First-principles data

BaCa4Co2N4 [P4/ncc], at T = 600 K
functional: r2SCAN
grain-interior phonon thermal conductivity parallel to a at 100 nm grain size: 1.4 W/m-K
grain-interior phonon thermal conductivity parallel to b at 100 nm grain size: 1.4 W/m-K
κL ∥ c (within one 100 nm grain): 2.3 W/m-K